Task: estimate the r²SCAN+rVV10 result for Au1 Sb1 Se1 Te1 in P3m1.
Answer: density 7.77 g/cm³ and cohesive energy 2.99 eV/atom

Task: estimate the HSE06 hybrid DFT result for Li2AgSO4F in P-42m.
Answer: density 3.632 g/cm³, mean distance to the nearest neighbour 1.847 Å, lattice constant a 4.824 Å, lattice constant c 4.652 Å, mean distance from Ag to its 6 nearest neighbours 2.377 Å and mean distance from Li to its 6 nearest neighbours 2.331 Å

Task: estimate the r2SCAN meta-GGA result for Hf1 N3 Zn1 Zr1 in R3m.
Answer: density 8.64 g/cm³, energy above competing phases 80 meV/atom, cohesive energy 6.04 eV/atom and states at Fermi level 0.20 per eV per atom

Task: estimate the r²SCAN+rVV10 result for amorphous germanium-arsenic-tellurium-selenium (20 at.% Ge, 20 at.% As, 27 at.% Te and 33 at.% Se) (remark: a learned potential made the glass).
Answer: density 4.741 g/cm³, Young's modulus 18.418 GPa, mean coordination 2.617, mean bond length 2.504 Å and formation energy -0.042 eV/atom

Q: What does r2SCAN meta-GGA give for HfTiRh2 in I4/mmm?
A: The density is 11.22 g/cm³, the energy above competing phases is 83 meV/atom, the cohesive energy is 6.29 eV/atom and the states at Fermi level is 1.20 per eV per atom.

Task: estimate the r²SCAN+rVV10 result for S1 Sc3 Se3 in Cm.
Answer: density 4.25 g/cm³, energy above competing phases 41 meV/atom, cohesive energy 5.41 eV/atom and states at Fermi level 0.44 per eV per atom

Task: estimate the r²SCAN+U result for O6 Ti2 V1 in P4_2/mnm.
Answer: density 4.37 g/cm³

Q: What does r²SCAN+rVV10 give for Cl6 Hg1 Re1 in R3?
A: The density is 4.84 g/cm³, the energy above competing phases is -18 meV/atom and the cohesive energy is 2.97 eV/atom.

Q: What does r²SCAN+rVV10 give for Fe3 Ge1 W2 in P6_3/mmc?
A: The density is 13.01 g/cm³, the energy above competing phases is 53 meV/atom, the cohesive energy is 5.95 eV/atom and the states at Fermi level is 0.47 per eV per atom.

Task: estimate the r2SCAN meta-GGA result for Zr6Si in I4/mmm.
Answer: density 5.94 g/cm³, energy above competing phases 225 meV/atom, cohesive energy 5.67 eV/atom and states at Fermi level 0.79 per eV per atom

Q: What does r2SCAN meta-GGA give for CsGeSeS2 in P1?
A: The density is 3.503 g/cm³, the mean distance to the nearest neighbour is 2.467 Å, the lattice constant a is 7.037 Å, the lattice constant b is 7.183 Å, the lattice constant c is 7.446 Å and the mean distance from Se to its nearest neighbour is 2.325 Å.

Task: estimate the r2SCAN meta-GGA result for orthorhombic Ti3Sn.
Answer: density 6.03 g/cm³, energy above competing phases 5 meV/atom, cohesive energy 4.67 eV/atom and states at Fermi level 0.71 per eV per atom
In experiments on Ti3Sn (P63/mmc), the density is 6 g/cm³.

Q: What does r²SCAN+rVV10 give for amorphous germanium-silicon-tellurium-selenium (25 at.% Ge, 9 at.% Si, 16 at.% Te and 50 at.% Se) (remark: a learned potential made the glass)?
A: The density is 4.314 g/cm³, the Young's modulus is 18.963 GPa, the mean coordination is 2.660, the mean bond length is 2.424 Å and the formation energy is -0.185 eV/atom.

Task: estimate the r2SCAN meta-GGA result for Be1 La2 O4 in I-42d.
Answer: density 5.37 g/cm³ and cohesive energy 6.63 eV/atom

Task: estimate the r2SCAN meta-GGA result for La1 Nb1 O4 in I4_1/amd.
Answer: density 4.969 g/cm³, mean distance to the nearest neighbour 1.948 Å, lattice constant a 7.581 Å, lattice constant c 6.880 Å and mean distance from Nb to its 4 nearest neighbours 1.848 Å
Measurements on La1 Nb1 O4 (monoclinic, C2/c) find a density of 5.906 g/cm³ (powder, X-ray density, XRD unit cell).

Q: What does r2SCAN meta-GGA give for TcAlSi in I4mm?
A: The density is 6.34 g/cm³ and the cohesive energy is 5.51 eV/atom.